compound; method; remark; result
amorphous NbSmO4 in contact with Ge; r2SCAN with hybrid band edges; "a learned potential made the glass; this method failed its lab check; 4f levels left out"; "band offset CBM(insulator) − CBM(semiconductor) 1.969 eV; band offset VBM(semiconductor) − VBM(insulator) 2.855 eV"
Ni3Si on Si(110), with Zr segregation; r2SCAN with HSE06 band edges; this method failed its lab check; "ΦBn 0.44 eV; ΦBp 0.68 eV"
VN(100) on a LiCoO2(10-14) substrate; r2SCAN+rVV10 with HSE06 band edges; this method failed a lab check: a barrier's change between two metals on one substrate; "ΦBn 1.21 eV; ΦBp 3.05 eV"
Ta2Si on Si(100), with In segregation; r2SCAN with HSE06 band edges; this method failed its lab check; "ΦBn 0.43 eV; ΦBp 0.69 eV"
K on InGaP2(001); r2SCAN with HSE06 band edges; "this method failed a lab check: a barrier's change between two contacts on one III–V crystal; this method failed a lab check: a barrier's change between two nitrides or other such compounds on Si or Ge"; "ΦBn 0.264 eV; ΦBp 1.47 eV"
Ag(111) on a Si2CN4(100) substrate; r2SCAN+rVV10 with HSE06 band edges; this method failed a lab check: a barrier's change between two metals on one substrate; "ΦBn 3.54 eV; ΦBp 2.23 eV"
NbGe2 on GaSb(100); r2SCAN with HSE06 band edges; "this method failed a lab check: a barrier's change between two contacts on one III–V crystal; this method failed a lab check: a barrier's change between two nitrides or other such compounds on Si or Ge"; "ΦBn 0.32 eV; ΦBp 0.22 eV"
P63/mmc Ta2AlC(0001) on P-4m2 Si3Ge(112) [diamond structure (110)]; r2SCAN+rVV10 with HSE06 band edges; this method failed a lab check: a barrier's change between two metals on one substrate; "ΦBn 0.32 eV; ΦBp 0.51 eV"
Mo on CdSe(0001); r2SCAN with HSE06 band edges; "this method failed a lab check: a barrier's change between two contacts on one III–V crystal; this method failed a lab check: a barrier's change between two nitrides or other such compounds on Si or Ge"; "ΦBn -0.556 eV; ΦBp 1.97 eV"
Zr9S2(001) on a RuSi(100) substrate; r2SCAN+rVV10 with HSE06 band edges; this method failed a lab check: a barrier's change between two metals on one substrate; "ΦBn 0.43 eV; ΦBp 0.27 eV"
Be4B on 3C-SiC(110); r2SCAN with HSE06 band edges; this method failed its lab check; "ΦBn 0.62 eV; ΦBp 1.60 eV"
HfRu on GaAs(001); r2SCAN with HSE06 band edges; this method failed its lab check; "ΦBn 0.58 eV; ΦBp 0.65 eV"
Cu3Au(111) on HfO2(001) (tetragonal zirconia structure); r2SCAN+rVV10 with HSE06 band edges; -; ΦBn 1.84 eV
ZrSi2 on Si(110), with segregated Be; r2SCAN with HSE06 band edges; this method failed its lab check; "ΦBn 0.53 eV; ΦBp 0.59 eV"
RuAl(100) on a Ga4GeO8(20-1) substrate; r2SCAN+rVV10 with HSE06 band edges; this method failed a lab check: a barrier's change between two metals on one substrate; "ΦBn 1.09 eV; ΦBp 3.15 eV"
NiB on GaAs(100); r2SCAN with HSE06 band edges; this method failed its lab check; "ΦBn 0.76 eV; ΦBp 0.47 eV"